First-principles data

- Sn₃C in R-3m, no. 166: BEEF-vdW unit cell volume (hexagonal axes, Z = 3) 266.7 Å³, volume per atom 22.22 Å³